DFT (PBE) run on TcRhSi2 [P21] finished: unit cell volume (Z = 2) = 108.3 Å³
r2SCAN meta-GGA run on Cd3S2Se [P3m1, No. 156] finished: conventional cell volume = 159.0 Å³, number of atoms in the cell = 6
r²SCAN-L run on Ta3NaCs2O9 [P-3m1, No. 164] finished: unit cell volume = 201.9 Å³, number of atoms in the cell = 15, volume per atom = 13.46 Å³
r2SCAN meta-GGA run on Be2CuEu3Ge3 [P-6m2, No. 187] finished: unit cell volume (Z = 1) = 186.8 Å³
r2SCAN meta-GGA run on Hf2RhAu6 [C2/m] finished: cell volume = 316.4 Å³, number of formula units Z = 2
r2SCAN meta-GGA run on HfPbIn2O4 [P-3m1, No. 164] (remark: doubtful: it relaxed to a cell whose proportions differ from the given one's by over 8%) finished: cell volume (8 atoms) = 153.2 Å³
MACE-MPA-0 (a learned potential that was trained on PBE), at its own relaxed structure and not DFT's run on CuY [Pm-3m, No. 221] finished: volume of the conventional unit cell = 42.68 Å³, number of atoms in the cell = 2
DFT (PBEsol) run on titanium orthosilicate [I41md, No. 109] finished: cell volume V (24 atoms) = 218.3 Å³, volume per atom = 9.095 Å³
DFT (PBEsol) run on Ni3CoMn4 [Fmm2, No. 42] finished: unit-cell volume (Z = 4) = 341.7 Å³
r2SCAN meta-GGA run on cobalt triantimonide [Im-3, No. 204] finished: unit cell volume = 741.5 Å³, number of formula units Z = 8
r²SCAN+rVV10 run on SnSb3 [R-3m, No. 166] finished: unit cell volume (hexagonal axes, 24 atoms) = 717.8 Å³
r²SCAN+rVV10 run on B2CS [I-42d, No. 122] finished: unit cell volume (16 atoms) = 140.6 Å³